DFT results

| Crystal | Space group | Theory | Energy above the convex hull [meV per atom] | Energy of cohesion [eV atom⁻¹] | Density of states at the Fermi energy [per eV per atom] | Unrenormalized Sommerfeld coefficient γ$_{0}$ [mJ/(mol K²)] | ρ$_{calc}$ [g/cm^3] |
|---|---|---|---|---|---|---|---|
| Cu6AsSe2 | C2/c | r2SCAN | 70 | 3.52 | 0.43 | 9.09 | 7.08 |